r²SCAN+rVV10 run on Au2SeBr3 [P-1] finished: energy above hull = 30 meV/atom, cohesive energy = 2.60 eV/atom, density = 6.98 g/cm³, formation energy with spin-orbit coupling = -0.132 eV/atom
r²SCAN+rVV10 run on C16H16O5 [C2] finished: energy above hull = 221 meV/atom, cohesive energy = 4.99 eV/atom, density = 1.54 g/cm³
DFT-r2SCAN run on Ge(TeO3)2 [P2_1/c] finished: energy above hull = 0.0 meV/atom, cohesive energy = 4.15 eV/atom, density = 5.10 g/cm³, formation energy with spin-orbit coupling = -1.312 eV/atom
DFT-r2SCAN run on RaZn2As2 [I4/mmm] finished: energy above hull = 7 meV/atom, cohesive energy = 2.80 eV/atom, density = 7.02 g/cm³, formation energy with spin-orbit coupling = -0.769 eV/atom
r²SCAN+rVV10 run on LaNdH2I4 [P-6m2] (remark: 4f levels left out) finished: energy above hull = 3 meV/atom, density = 5.64 g/cm³, formation energy with spin-orbit coupling = -1.460 eV/atom
DFT-r2SCAN run on α-dicerium trisulfide (remark: One compound that might be among its lowest competing phases, Ce15S22 (structure by analogy, space group C2/m, with 37 atoms in its primitive cell), went uncalculated, so the energy above the hull may be too low) finished: energy above hull = 0.0 meV/atom
r²SCAN+rVV10 run on GaTeCl [Pnnm] finished: energy above hull = 0.0 meV/atom, cohesive energy = 3.16 eV/atom, density = 4.49 g/cm³, formation energy with spin-orbit coupling = -0.872 eV/atom; vs measured: GaTeCl (phase not stated): density = 4.17 g/cm³
DFT-r2SCAN run on BaYCuS3 [Cmcm] finished: energy above hull = 0.0 meV/atom, cohesive energy = 5.14 eV/atom, density = 4.61 g/cm³
r²SCAN+rVV10 run on C8H6Cd2I4N4 [P2_1/c] finished: energy above hull = 257 meV/atom, cohesive energy = 4.38 eV/atom, density = 3.79 g/cm³, formation energy with spin-orbit coupling = -0.074 eV/atom
r²SCAN+rVV10 run on Cs2Rb3LiI6 [C2/m] finished: energy above hull = 71 meV/atom, cohesive energy = 2.82 eV/atom, density = 3.74 g/cm³, formation energy with spin-orbit coupling = -1.606 eV/atom
r²SCAN+U run on Ba4Mn3CmO12 [C2/m] finished: energy above hull = 0.0 meV/atom, density = 6.86 g/cm³, net moment = 0.00 μB per formula unit, formation energy with spin-orbit coupling = -2.709 eV/atom
r²SCAN+rVV10 run on NaLi3Pa2Te6 [C2/m] finished: energy above hull = 40 meV/atom, cohesive energy = 3.98 eV/atom, density = 5.97 g/cm³, formation energy with spin-orbit coupling = -1.079 eV/atom